{"compound": "Ag₂HgGeS₄", "space_group": "I4̄2m", "system": "Ag monovacancy", "method": "DD-RSH-CAM", "(+1/−1) transition level above the valence band [eV]": 0.34, "(+1/−1) transition level below the conduction band [eV]": 1.23}
{"compound": "Ni₄Ru₃Al", "space_group": "Pmmm", "system": "biaxial ε∥ = +0.75%, (001) plane", "method": "PET-OMAD-S (machine-learned potential)", "E_strained − E_unstrained [meV per atom]": 1.356, "average of the two in-plane principal stresses (tension taken as positive) [GPa]": 2.399}
{"compound": "RbSrI3", "space_group": "Cmcm", "method": "r²SCAN", "B0 [GPa]": 14}
{"compound": "CaGd₂O₄", "space_group": "Cmcm", "method": "r²SCAN", "total magnetic moment per atom [μB/atom]": 0.00}